Computed values

compound  space group  method  unit-cell volume [Å³]  number of atoms in the cell
tetragonal PdCu$_{8}$  I4/mmm, no. 139  PET-OMAD-S (machine-learned potential)  210.8  18